Simulation summary

formula, space group, system, functional, result
AlN, F-43m, -, the relaxation of a second structure type (r2SCAN+rVV10), change in DFT band gap on transformation to the rock-salt structure 1.63 eV; relative volume change on going to the rocksalt phase -21.1 %
diamond-cubic germanium, -, substitutional Al next to interstitial Li, r2SCAN, "E_bind (Al(Ge)′ + Liᵢ• ⇌ (Al(Ge)–Liᵢ)×, isolated defects minus complex) 0.32 eV"
Al₃DyCl₁₂, P3₁12, "Ti dopant on an Al site, 6c site (0.03, 0.44, 0.27), most favorable growth conditions for this defect", r2SCAN+rVV10 with HSE06 band edges, formation energy for EF in the middle of the band gap 0.67 eV
AlMgH₅, C222₁, (001)-oriented surface, r2SCAN, valence band maximum below the vacuum level 6.4 eV
OsRuSrP₂, I4̄m2, -, HSE06, calculated Eg 0.0 eV
Au₅Pd₆Ta, Cmmm, -, r2SCAN, mean Bader charge on tantalum atoms 1.74 e; mean Bader charge on palladium atoms -0.11 e; mean Bader charge on gold atoms -0.22 e
PuY₄Se₅, Immm, -, r2SCAN, shear modulus 39 GPa; elastic modulus 100 GPa
CoMoF6, R-3, "(0001) surface, ending in 3 F over Mo and, on the other side, ending in Co over 3 F", r2SCAN+U, mean surface energy γ 0.59 J m⁻²; filled surface-state level above Ev 0.59 eV; directionally averaged mean tensile surface stress f -1.6 N/m
V₆Si₅, Ibam, -, r2SCAN, product of resistivity and electron mean free path along the least favourable axis 30.9 ×10⁻¹⁶ Ω m²; spin polarisation of the current -1 %
AlNi₃CaB, P6/mmm, -, r2SCAN, volume 13 A^3/atom
C₇H₈N₂O₄S, P1̄, -, r2SCAN+rVV10, C45 0.6 GPa; C46 2.3 GPa; C56 0.6 GPa
Sn₇Mg₁₂Ba₂, P3̄, -, r2SCAN, bulk-to-shear modulus ratio 1.34; speed of sound (longitudinal) 4.55 km/s; speed of sound (transverse waves) 2.78 km/s; average elastic wave velocity vm 3.07 km/s; TD 307 K; lower limit of lattice thermal conductivity 0.63 W m⁻¹ K⁻¹